| Crystal | Symmetry | Case | Method | Third-order anharmonic force in classically sampled thermal configurations as a percent of the harmonic force | Four-phonon percentage of the total scattering rate of heat-carrying phonons | 100 × κ_C/(κ_P + κ_C) |
|---|---|---|---|---|---|---|
| Am4OBr6 | P6_3mc | 300 K | r2SCAN+rVV10 | 22 | 13 | 28 |